{"formula": "infinite-layer CaCoO₂", "sg": "P4/mmm, No. 123", "xc": "DFT-PBE", "conventional cell volume (Z = 1) [Å³]": 47.00, "volume per atom [Å³]": 11.75}
{"formula": "Cs₄Cu₂PdS₆", "sg": "C2/m, No. 12", "xc": "DFT-r2SCAN", "conventional cell volume (26 atoms) [Å³]": 860.3, "volume per atom [Å³]": 33.09}
{"formula": "Ti3Ir2CuGa2Al", "sg": "Amm2", "xc": "optB88-vdW", "conventional cell volume [Å³]": 269.9, "number of atoms in the cell": 18, "volume per atom [Å³]": 14.99}
{"formula": "cobalt aluminide (CoAl)", "sg": "R3̄m, No. 166", "xc": "PET-OMAD-S (machine-learned potential)", "conventional cell volume (hexagonal axes) [Å³]": 67.43, "number of atoms in the cell": 6, "volume per atom [Å³]": 11.24}
{"formula": "Ga4Sb3As", "sg": "P-43m", "xc": "DFT-PBEsol", "conventional cell volume [Å³]": 216.4, "number of atoms in the cell": 8}
{"formula": "aluminum antimonide (AlSb)", "xc": "DFT-PBE", "conventional cell volume [Å³]": 242.0, "number of formula units Z": 4}
{"formula": "BaMn2Ru4O11", "sg": "C2/c", "xc": "DFT-r2SCAN", "conventional cell volume [Å³]": 810.7, "number of formula units Z": 4}
{"formula": "4H-SnS2", "sg": "P63mc", "xc": "rVV10", "conventional cell volume [Å³]": 141.9, "number of atoms in the cell": 6}
{"formula": "TaAs", "sg": "P63/mmc", "xc": "DFT-r2SCAN", "conventional cell volume [Å³]": 69.39, "number of atoms in the cell": 4, "volume per atom [Å³]": 17.35}
{"formula": "C15 LaRh2", "sg": "Fd-3m", "xc": "PBE+D3", "conventional cell volume (Z = 8) [Å³]": 439.9}
{"formula": "CsRbNaP", "sg": "P6₃mc, No. 186", "xc": "DFT-HSE06", "conventional cell volume [Å³]": 303.4, "number of formula units Z": 2}
{"formula": "ZnZrN₂", "sg": "I4̄2d, No. 122", "xc": "DFT-PBEsol", "conventional cell volume [Å³]": 215.1, "number of formula units Z": 4}
{"formula": "Hf₉WCr₃P", "sg": "P6₃/mmc, No. 194", "xc": "DFT-PBE", "conventional cell volume (28 atoms) [Å³]": 528.6, "volume per atom [Å³]": 18.88}
{"formula": "Ba₂Zn(BO₃)₂", "sg": "R3̄m, No. 166", "xc": "DFT-r2SCAN", "conventional cell volume (hexagonal axes) [Å³]": 412.5, "number of atoms in the cell": 33}
{"formula": "CuAu₂In", "sg": "P4/mmm, No. 123", "xc": "DFT-PBEsol", "conventional cell volume [Å³]": 66.34, "number of atoms in the cell": 4, "volume per atom [Å³]": 16.59}
{"formula": "W18TcS35", "sg": "P3m1", "xc": "r2SCAN+rVV10", "conventional cell volume (Z = 1) [Å³]": 968.8}